According to PBEsol+DMFT, tetragonal TiCu5Sb [P4/mmm] has a coefficient of the T-linear term in the electronic heat capacity of 14.399 mJ/(mol K²).
According to r2SCAN, hcp cobalt metal (Co) [P6_3/mmc] has a formation energy relative to the convex hull of 34 meV atom⁻¹, a cohesive energy of 4.70 eV per atom, a density of states at the Fermi energy of 0.79 per eV per atom, a bare Sommerfeld coefficient of 1.85 mJ/(mol K²) and a calculated density of 9.21 g cm⁻³. As measured, it has a cohesive energy of 102 kcal/mol (hcp, heat of sublimation), a Sommerfeld coefficient of 4.73 mJ/(mol K²) (low-temperature specific heat) and a density of 8.9 g/cm³ (α, hexagonal).